Calculated properties

Task: estimate the r²SCAN result for Ag2HgSiS3Te in #8 (-1% biaxial strain in the (010) plane).
Answer: volume per atom 24.1 Å^3/atom

Task: estimate the r²SCAN result for the Ca-Ni-Pd-Pt compound Ca3Ni2PdPt6 in #166.
Answer: volume per atom 17.6 Å^3/atom